{"compound": "α-alane (AlH3)", "method": "GLLB-SC", "m_e* [mₑ]": 0.40}
{"compound": "Mg2P2Se6", "space_group": "R-3, No. 148", "method": "r2SCAN+rVV10", "m_e* [mₑ]": 0.66}
{"compound": "ordered W0.5Mo0.5S2", "space_group": "P-6m2, No. 187", "system": "+2.4% (0001) biaxial strain", "method": "GFN1-xTB (tight binding)", "remark": "doubtful: it relaxed to a cell whose proportions differ from the given one's by over 8%", "m_e* [mₑ]": 0.78}
{"compound": "ZnSiN2", "space_group": "R3m", "method": "DFT (LDA)", "m_e* [mₑ]": 0.24}
{"compound": "TlAlSe2", "space_group": "I4/mcm, No. 140", "method": "DFT-r2SCAN", "m_e* [mₑ]": 0.30}
{"compound": "antifluorite Li2Te", "space_group": "Fm-3m", "method": "DFT-PBEsol", "m_e* [mₑ]": 0.35}
{"compound": "Li4Zn4PN3", "space_group": "P-43m, No. 215", "method": "LAK", "m_e* [mₑ]": 0.13}
{"compound": "Hg2BO3", "space_group": "P-1, No. 2", "method": "r2SCAN+D4", "m_e* [mₑ]": 0.64}
{"compound": "ordered MoTe1.5Se0.5", "space_group": "P3m1, No. 156", "method": "r2SCAN+rVV10", "m_e* [mₑ]": 0.85}
{"compound": "cristobalite-like GeSe2", "space_group": "I-42d", "method": "DFT-PBEsol", "m_e* [mₑ]": 0.55}
{"compound": "Cu3Al2InO6", "space_group": "C2/m, No. 12", "method": "revPBE+D3", "m_e* [mₑ]": 0.57}
{"compound": "ordered Mg0.5Zn0.5Se", "space_group": "P3m1, No. 156", "method": "DFT (LDA)", "m_e* [mₑ]": 0.13}
{"compound": "scheelite HfGeO4", "system": "+4.5% [100]/[001] shear strain", "method": "optB88-vdW", "remark": "doubtful", "m_e* [mₑ]": 0.75}
{"compound": "ordered Na0.5Li0.5Ta0.5Nb0.5O3", "space_group": "R3, No. 146", "method": "DFT-PBE", "m_e* [mₑ]": 1.40}
{"compound": "ordered CdS0.5Se0.5", "space_group": "P-4m2, No. 115", "system": "-0.8% (001) biaxial strain", "method": "WC", "m_e* [mₑ]": 0.07}
{"compound": "Zn6SSe5", "space_group": "P3m1, No. 156", "method": "DFT-PBEsol", "m_e* [mₑ]": 0.11}
{"compound": "AlB2P2As", "space_group": "I-4m2, No. 119", "method": "DFT-PBE", "remark": "doubtful", "m_e* [mₑ]": 0.37}
{"compound": "vacancy-ordered double perovskite Cs2SnCl6", "system": "-0.5% (001) biaxial strain", "method": "DFT-PBEsol", "m_e* [mₑ]": 0.54}
{"compound": "Cd2TeS", "space_group": "Cm", "method": "DFT-PBEsol", "m_e* [mₑ]": 0.07}
{"compound": "defect chalcopyrite CdGa2Te4", "method": "DFT (LDA)", "m_e* [mₑ]": 0.30}
{"compound": "rutile MgF2", "space_group": "P42/mnm", "system": "at 6 GPa", "method": "DFT-PBEsol", "m_e* [mₑ]": 0.53}
{"compound": "cristobalite-type BAsO4", "system": "at a pressure of 9 GPa", "method": "DFT-PBEsol", "m_e* [mₑ]": 0.62}
{"compound": "BN", "space_group": "F-43m, No. 216", "method": "DFT-PBE", "m_e* [mₑ]": 0.39}
{"compound": "LuGaSiO5", "space_group": "Pbam", "method": "DFT-r2SCAN", "m_e* [mₑ]": 0.51}
{"compound": "cubic BaF2", "space_group": "Fm-3m", "system": "at 10 GPa", "method": "DFT-PBEsol", "m_e* [mₑ]": 0.47}
{"compound": "alpha-B", "space_group": "R-3m", "system": "-2% biaxial strain in the (0001) plane", "method": "optB86b-vdW", "remark": "doubtful", "m_e* [mₑ]": 0.69, "expt.": "unstrained B (β-rhombohedral, R-3m): electron mass = 4.5 m_e"}
{"compound": "YScAl2N4", "space_group": "R-3m, No. 166", "method": "DFT-PBEsol", "m_e* [mₑ]": 0.33}
{"compound": "calcite-type ScBO3", "system": "at a pressure of 1.5 GPa", "method": "DFT-PBEsol", "m_e* [mₑ]": 1.40}
{"compound": "ordered Sn0.5Si0.5C", "space_group": "P6_3mc, No. 186", "method": "PBE+D3", "m_e* [mₑ]": 0.35}
{"compound": "Mg2SnSiO6", "space_group": "R3", "method": "DFT-PBEsol", "m_e* [mₑ]": 0.37}
{"compound": "LaYAlScO6", "space_group": "R3", "method": "DFT-r2SCAN", "m_e* [mₑ]": 0.70}
{"compound": "LiPN2", "space_group": "I-42d", "method": "DFT-r2SCAN", "m_e* [mₑ]": 0.44}